Simulation summary

LDA run on ZnPbPAs [R3m] finished: unit cell volume (hexagonal axes, 12 atoms) = 284.6 Å³
PBEsol run on orthorhombic Al1 As1 In1 Sb1 [Pmn2_1, no. 31] finished: cell volume = 228.0 Å³, number of formula units Z = 2
r2SCAN run on tetragonal Ga1 La1 Y2 [P4/mmm, no. 123] finished: unit cell volume = 115.8 Å³, number of atoms in the cell = 4
r²SCAN+D3(BJ) run on rhombohedral As1 Br1 Se1 [R3m, no. 160] finished: conventional cell volume (hexagonal axes) = 233.4 Å³, number of atoms in the cell = 9